At the r2SCAN level, Ga₃SnSr₄ in Pmm2, no. 25 shows a Drude plasma frequency of 2.34 eV, a Fermi-surface rms average of v_F of 3.39 ×10⁵ m/s, a ρ_0λ product of 32.7 ×10⁻¹⁶ Ω m², a plasma frequency along the direction where it is lowest of 1.17 eV, a largest intraband plasma frequency of 2.83 eV and a resistivity scaling figure of merit ρλ for the best axis of 23.6 ×10⁻¹⁶ Ω m². At the r2SCAN level, B₄GaTi₃ in Pmmm, no. 47 shows a Drude plasma frequency of 3.02 eV, a Fermi-surface rms average of v_F of 3.58 ×10⁵ m/s, a ρ_0λ product of 20.2 ×10⁻¹⁶ Ω m², a plasma frequency along the direction where it is lowest of 2.50 eV, a largest intraband plasma frequency of 3.47 eV and a resistivity scaling figure of merit ρλ for the best axis of 15.5 ×10⁻¹⁶ Ω m². According to r2SCAN, CaPdYZn in Amm2, no. 38 has a Drude plasma frequency of 3.77 eV, a Fermi-surface rms average of v_F of 4.52 ×10⁵ m/s, a ρ_0λ product of 16.5 ×10⁻¹⁶ Ω m², a plasma frequency along the direction where it is lowest of 3.59 eV, a largest intraband plasma frequency of 3.91 eV and a resistivity scaling figure of merit ρλ for the best axis of 15.4 ×10⁻¹⁶ Ω m². According to r2SCAN, magnesium in I4/mmm, no. 139 has a Drude plasma frequency of 8.18 eV, a Fermi-surface rms average of v_F of 12.1 ×10⁵ m/s, a ρ_0λ product of 9.29 ×10⁻¹⁶ Ω m², a plasma frequency along the direction where it is lowest of 7.87 eV, a largest intraband plasma frequency of 8.33 eV and a resistivity scaling figure of merit ρλ for the best axis of 9.05 ×10⁻¹⁶ Ω m². According to r2SCAN, plutonium disulfide in P4/nmm, no. 129 has a Drude plasma frequency of 3.80 eV, a Fermi-surface rms average of v_F of 6.00 ×10⁵ m/s, a ρ_0λ product of 23.4 ×10⁻¹⁶ Ω m², a plasma frequency along the direction where it is lowest of 0.14 eV, a largest intraband plasma frequency of 4.66 eV and a resistivity scaling figure of merit ρλ for the best axis of 15.6 ×10⁻¹⁶ Ω m². At the r2SCAN+rVV10 level, Ba₂Bi₅Zn in I4mm, no. 107 shows a Drude plasma frequency of 4.50 eV, a Fermi-surface rms average of v_F of 7.80 ×10⁵ m/s, a ρ_0λ product of 20.5 ×10⁻¹⁶ Ω m², a plasma frequency along the direction where it is lowest of 3.46 eV, a largest intraband plasma frequency of 4.93 eV and a resistivity scaling figure of merit ρλ for the best axis of 17.7 ×10⁻¹⁶ Ω m². At the r2SCAN level, Sr6AgAu2N in P21/c shows a Drude plasma frequency of 1.55 eV, a Fermi-surface rms average of v_F of 2.41 ×10⁵ m/s, a ρ_0λ product of 53.9 ×10⁻¹⁶ Ω m², a plasma frequency along the direction where it is lowest of 1.30 eV, a largest intraband plasma frequency of 1.67 eV and a resistivity scaling figure of merit ρλ for the best axis of 46.0 ×10⁻¹⁶ Ω m². At the r2SCAN level, CaGa₂IrNi in I4̄m2, no. 119 shows a Drude plasma frequency of 4.53 eV, a Fermi-surface rms average of v_F of 5.70 ×10⁵ m/s, a ρ_0λ product of 13.9 ×10⁻¹⁶ Ω m², a plasma frequency along the direction where it is lowest of 4.29 eV, a largest intraband plasma frequency of 4.98 eV and a resistivity scaling figure of merit ρλ for the best axis of 12.2 ×10⁻¹⁶ Ω m². According to r2SCAN, Hf₃Pd₂Zn in P4mm, no. 99 has a Drude plasma frequency of 3.17 eV, a Fermi-surface rms average of v_F of 3.61 ×10⁵ m/s, a ρ_0λ product of 19.3 ×10⁻¹⁶ Ω m², a plasma frequency along the direction where it is lowest of 2.29 eV, a largest intraband plasma frequency of 3.53 eV and a resistivity scaling figure of merit ρλ for the best axis of 16.1 ×10⁻¹⁶ Ω m². At the r2SCAN level, Cd₂MgO₆Ru in P2₁/c, no. 14 shows a Drude plasma frequency of 1.37 eV, a Fermi-surface rms average of v_F of 1.43 ×10⁵ m/s, a ρ_0λ product of 41.0 ×10⁻¹⁶ Ω m², a plasma frequency along the direction where it is lowest of 1.30 eV, a largest intraband plasma frequency of 1.42 eV and a resistivity scaling figure of merit ρλ for the best axis of 37.7 ×10⁻¹⁶ Ω m². According to r2SCAN, Ag6Sn in R-3m has a Drude plasma frequency of 7.11 eV, a Fermi-surface rms average of v_F of 11.7 ×10⁵ m/s, a ρ_0λ product of 11.7 ×10⁻¹⁶ Ω m², a plasma frequency along the direction where it is lowest of 6.93 eV, a largest intraband plasma frequency of 7.20 eV and a resistivity scaling figure of merit ρλ for the best axis of 11.3 ×10⁻¹⁶ Ω m². At the r2SCAN level, AlBa₃InSn₂ in Imm2, no. 44 shows a Drude plasma frequency of 1.98 eV, a Fermi-surface rms average of v_F of 3.87 ×10⁵ m/s, a ρ_0λ product of 51.0 ×10⁻¹⁶ Ω m², a plasma frequency along the direction where it is lowest of 0.66 eV, a largest intraband plasma frequency of 2.63 eV and a resistivity scaling figure of merit ρλ for the best axis of 29.5 ×10⁻¹⁶ Ω m². According to r2SCAN, Mg6Rh2Ag in P-3m1 has a Drude plasma frequency of 5.51 eV, a Fermi-surface rms average of v_F of 6.40 ×10⁵ m/s, a ρ_0λ product of 11.3 ×10⁻¹⁶ Ω m², a plasma frequency along the direction where it is lowest of 5.24 eV, a largest intraband plasma frequency of 5.64 eV and a resistivity scaling figure of merit ρλ for the best axis of 10.9 ×10⁻¹⁶ Ω m². According to r2SCAN, NiSe₃U in Pnma, no. 62 has a Drude plasma frequency of 0.22 eV, a Fermi-surface rms average of v_F of 1.04 ×10⁵ m/s, a plasma frequency along the direction where it is lowest of 0.21 eV, a largest intraband plasma frequency of 0.24 eV and a degree of transport spin polarisation of 47 %. According to r2SCAN, NiSc₂Se in Cmcm, no. 63 has a Drude plasma frequency of 2.85 eV, a Fermi-surface rms average of v_F of 2.75 ×10⁵ m/s, a ρ_0λ product of 18.1 ×10⁻¹⁶ Ω m², a plasma frequency along the direction where it is lowest of 1.40 eV, a largest intraband plasma frequency of 3.66 eV and a resistivity scaling figure of merit ρλ for the best axis of 11.2 ×10⁻¹⁶ Ω m². According to r2SCAN, Au₇In₃ in P1̄, no. 2 has a Drude plasma frequency of 6.54 eV, a Fermi-surface rms average of v_F of 10.4 ×10⁵ m/s, a ρ_0λ product of 12.6 ×10⁻¹⁶ Ω m², a plasma frequency along the direction where it is lowest of 6.21 eV, a largest intraband plasma frequency of 6.95 eV and a resistivity scaling figure of merit ρλ for the best axis of 11.2 ×10⁻¹⁶ Ω m². According to r2SCAN, Au₃Ga₄PdSr₂ in P4̄m2, no. 115 has a Drude plasma frequency of 4.83 eV, a Fermi-surface rms average of v_F of 6.47 ×10⁵ m/s, a ρ_0λ product of 14.5 ×10⁻¹⁶ Ω m², a plasma frequency along the direction where it is lowest of 3.36 eV, a largest intraband plasma frequency of 5.41 eV and a resistivity scaling figure of merit ρλ for the best axis of 11.4 ×10⁻¹⁶ Ω m². According to r2SCAN, In₂NiTb in Cmcm, no. 63 has a Drude plasma frequency of 3.66 eV, a Fermi-surface rms average of v_F of 4.95 ×10⁵ m/s, a ρ_0λ product of 19.4 ×10⁻¹⁶ Ω m², a plasma frequency along the direction where it is lowest of 3.09 eV, a largest intraband plasma frequency of 4.31 eV and a resistivity scaling figure of merit ρλ for the best axis of 14.3 ×10⁻¹⁶ Ω m². According to r2SCAN, Ag₂La₃Pd₄ in C2/m, no. 12 has a Drude plasma frequency of 2.99 eV, a Fermi-surface rms average of v_F of 4.27 ×10⁵ m/s, a ρ_0λ product of 25.4 ×10⁻¹⁶ Ω m², a plasma frequency along the direction where it is lowest of 2.58 eV, a largest intraband plasma frequency of 3.30 eV and a resistivity scaling figure of merit ρλ for the best axis of 20.7 ×10⁻¹⁶ Ω m². At the r2SCAN level, Tc2H in P-3m1 shows a Drude plasma frequency of 6.43 eV, a Fermi-surface rms average of v_F of 5.53 ×10⁵ m/s, a ρ_0λ product of 6.83 ×10⁻¹⁶ Ω m², a plasma frequency along the direction where it is lowest of 6.31 eV, a largest intraband plasma frequency of 6.66 eV and a resistivity scaling figure of merit ρλ for the best axis of 6.00 ×10⁻¹⁶ Ω m². At the r2SCAN level, CrAl3 in I4/mmm shows a Drude plasma frequency of 4.36 eV, a Fermi-surface rms average of v_F of 6.46 ×10⁵ m/s, a ρ_0λ product of 17.2 ×10⁻¹⁶ Ω m², a plasma frequency along the direction where it is lowest of 3.18 eV, a largest intraband plasma frequency of 4.85 eV and a resistivity scaling figure of merit ρλ for the best axis of 14.1 ×10⁻¹⁶ Ω m². According to r2SCAN+rVV10, Ba2PtBi5 in I4mm has a Drude plasma frequency of 3.66 eV, a Fermi-surface rms average of v_F of 6.72 ×10⁵ m/s, a ρ_0λ product of 26.5 ×10⁻¹⁶ Ω m², a plasma frequency along the direction where it is lowest of 3.02 eV, a largest intraband plasma frequency of 3.94 eV and a resistivity scaling figure of merit ρλ for the best axis of 23.5 ×10⁻¹⁶ Ω m². According to r2SCAN, SrCa2PdPt6B2 in R-3m has a Drude plasma frequency of 2.90 eV, a Fermi-surface rms average of v_F of 5.18 ×10⁵ m/s, a ρ_0λ product of 32.9 ×10⁻¹⁶ Ω m², a plasma frequency along the direction where it is lowest of 2.56 eV, a largest intraband plasma frequency of 3.50 eV and a resistivity scaling figure of merit ρλ for the best axis of 25.5 ×10⁻¹⁶ Ω m². According to r2SCAN+rVV10, Bi₆PtRh in C2/m, no. 12 has a Drude plasma frequency of 2.66 eV, a Fermi-surface rms average of v_F of 3.68 ×10⁵ m/s, a ρ_0λ product of 28.5 ×10⁻¹⁶ Ω m², a plasma frequency along the direction where it is lowest of 2.56 eV, a largest intraband plasma frequency of 2.72 eV and a resistivity scaling figure of merit ρλ for the best axis of 27.2 ×10⁻¹⁶ Ω m². According to r2SCAN, RhSn₂SrZn in P4/nmm, no. 129 has a Drude plasma frequency of 4.53 eV, a Fermi-surface rms average of v_F of 6.56 ×10⁵ m/s, a ρ_0λ product of 16.4 ×10⁻¹⁶ Ω m², a plasma frequency along the direction where it is lowest of 3.37 eV, a largest intraband plasma frequency of 5.02 eV and a resistivity scaling figure of merit ρλ for the best axis of 13.5 ×10⁻¹⁶ Ω m². According to r2SCAN, Ga₁₇In₂ in R3̄m, no. 166 has a Drude plasma frequency of 6.56 eV, a Fermi-surface rms average of v_F of 9.01 ×10⁵ m/s, a ρ_0λ product of 11.0 ×10⁻¹⁶ Ω m², a plasma frequency along the direction where it is lowest of 6.55 eV, a largest intraband plasma frequency of 6.59 eV and a resistivity scaling figure of merit ρλ for the best axis of 10.8 ×10⁻¹⁶ Ω m². At the r2SCAN level, BiN₂STi₄ in P6̄m2, no. 187 shows a Drude plasma frequency of 4.32 eV, a Fermi-surface rms average of v_F of 4.69 ×10⁵ m/s, a ρ_0λ product of 12.8 ×10⁻¹⁶ Ω m², a plasma frequency along the direction where it is lowest of 3.51 eV, a largest intraband plasma frequency of 4.68 eV and a resistivity scaling figure of merit ρλ for the best axis of 10.6 ×10⁻¹⁶ Ω m². According to r2SCAN, Mg₆NiRh₂ in P4₂/mnm, no. 136 has a Drude plasma frequency of 4.64 eV, a Fermi-surface rms average of v_F of 5.31 ×10⁵ m/s, a ρ_0λ product of 13.2 ×10⁻¹⁶ Ω m², a plasma frequency along the direction where it is lowest of 4.56 eV, a largest intraband plasma frequency of 4.68 eV and a resistivity scaling figure of merit ρλ for the best axis of 13.0 ×10⁻¹⁶ Ω m². According to r2SCAN, Cu₂RuSc₃ in P4/mmm, no. 123 has a Drude plasma frequency of 5.23 eV, a Fermi-surface rms average of v_F of 5.47 ×10⁵ m/s, a ρ_0λ product of 10.2 ×10⁻¹⁶ Ω m², a plasma frequency along the direction where it is lowest of 5.01 eV, a largest intraband plasma frequency of 5.65 eV and a resistivity scaling figure of merit ρλ for the best axis of 9.06 ×10⁻¹⁶ Ω m². At the r2SCAN level, AlNiTi₂ in I4/mmm, no. 139 shows a Drude plasma frequency of 2.73 eV, a Fermi-surface rms average of v_F of 2.41 ×10⁵ m/s, a ρ_0λ product of 17.3 ×10⁻¹⁶ Ω m², a plasma frequency along the direction where it is lowest of 1.98 eV, a largest intraband plasma frequency of 3.03 eV and a resistivity scaling figure of merit ρλ for the best axis of 14.4 ×10⁻¹⁶ Ω m². According to r2SCAN, C₂NbTa in R3m, no. 160 has a Drude plasma frequency of 1.44 eV, a Fermi-surface rms average of v_F of 3.98 ×10⁵ m/s, a ρ_0λ product of 107 ×10⁻¹⁶ Ω m², a plasma frequency along the direction where it is lowest of 0.86 eV, a largest intraband plasma frequency of 1.65 eV and a resistivity scaling figure of merit ρλ for the best axis of 85.1 ×10⁻¹⁶ Ω m². According to r2SCAN, CoZr₃ in Cmcm, no. 63 has a Drude plasma frequency of 1.99 eV, a Fermi-surface rms average of v_F of 1.77 ×10⁵ m/s, a ρ_0λ product of 24.3 ×10⁻¹⁶ Ω m², a plasma frequency along the direction where it is lowest of 1.50 eV, a largest intraband plasma frequency of 2.55 eV and a resistivity scaling figure of merit ρλ for the best axis of 16.0 ×10⁻¹⁶ Ω m².